Calculated properties

In2Ga3AlN6 (space group Pm); PET-OMat-S (machine-learned potential); volume of the conventional unit cell (Z = 1): 155.5 Å³
CoGa₅Y (space group P4/mmm); DFT (PBE); volume of the conventional unit cell: 122.3 Å³; number of atoms in the cell: 7
perovskite F₃MnRb (space group Pm3̄m); DFT (r2SCAN); volume of the conventional unit cell (Z = 1): 75.90 Å³
As₂AuK₄Rb (space group R3̄m); MACE-MPA-0 (machine-learned potential); volume of the conventional unit cell (hexagonal axes, 24 atoms): 796.7 Å³